Q: What does HSEsol give for orthorhombic BaSrPt<sub>2</sub>Sn<sub>6</sub> (No. 38) (remark: doubtful)?
A: The DOS near E<sub>F</sub> (about ±0.2 eV) is 0.345 states/eV per atom.

Task: estimate the PBEsol result for orthorhombic Cu<sub>2</sub>SnS<sub>3</sub> (dicopper tin trisulfide) (No. 44).
Answer: DOS near E<sub>F</sub> (about ±0.2 eV) 0.067 states/eV per atom

Q: What does BEEF-vdW give for Ta3Cr2 (I4/mmm) (+2.4% biaxial strain in the (001) plane)?
A: The DOS near E<sub>F</sub> (about ±0.2 eV) is 1.191 states/eV per atom, the strain-induced change in total energy is 17.76 meV per atom and the average in-plane stress (σ<sub>xx</sub> + σ<sub>yy</sub>)/2 (tensile > 0) is 7.542 GPa.

Task: estimate the SCAN result for monoclinic VW (No. 11).
Answer: DOS near E<sub>F</sub> (about ±0.2 eV) 0.852 states/eV per atom, average v<sub>F</sub> 4.502 10⁵ m/s and total-energy difference E − E_Cmmm -0.90 meV per atom

Q: What does r²SCAN give for hexagonal TaSnSe<sub>2</sub> (No. 187)?
A: The DOS near E<sub>F</sub> (about ±0.2 eV) is 0.380 states/eV per atom and the average v<sub>F</sub> is 4.902 10⁵ m/s.

Q: What does r²SCAN give for GeSn6C (P3m1) (+1.2% biaxial strain in the (0001) plane)?
A: The DOS near E<sub>F</sub> (about ±0.2 eV) is 0.294 states/eV per atom, the strain-induced change in total energy is 2.447 meV per atom and the average in-plane stress (σ<sub>xx</sub> + σ<sub>yy</sub>)/2 (tensile > 0) is 1.150 GPa.

Task: estimate the BEEF-vdW result for tetragonal LaNiN (No. 131).
Answer: DOS near E<sub>F</sub> (about ±0.2 eV) 0.456 states/eV per atom

Q: What does r²SCAN give for hexagonal MoC (molybdenum monocarbide) (No. 187) (on the lattice of VC)?
A: The DOS near E<sub>F</sub> (about ±0.2 eV) is 0.183 states/eV per atom, the average v<sub>F</sub> is 6.771 10⁵ m/s, the Voigt–Reuss–Hill shear modulus is 328.2 GPa, the Hill-averaged Young's modulus is 824.7 GPa, the single-crystal elastic constant C11 is 883.1 GPa and the single-crystal elastic constant C12 is 366.8 GPa.

Q: What does SCAN give for orthorhombic BiCuO<sub>4</sub> (No. 65) (+1% biaxial strain in the (001) plane, other dimensions held)?
A: The DOS near E<sub>F</sub> (about ±0.2 eV) is 0.378 states/eV per atom.

Task: estimate the LDA result for tetragonal LaHgSbO (No. 129).
Answer: DOS near E<sub>F</sub> (about ±0.2 eV) 0.098 states/eV per atom

Q: What does r²SCAN-L give for tetragonal Fe<sub>2</sub>InSi (No. 123)?
A: The DOS near E<sub>F</sub> (about ±0.2 eV) is 0.832 states/eV per atom, the average v<sub>F</sub> is 2.644 10⁵ m/s, the DOS spin polarization near E<sub>F</sub> is -42.55 % and the largest on-site spin moment is 1.056 μB.

Q: What does AM05 give for monoclinic ordered Sr<sub>0.5</sub>Ca<sub>0.5</sub>N<sub>2</sub> (No. 5)?
A: The DOS near E<sub>F</sub> (about ±0.2 eV) is 0.441 states/eV per atom.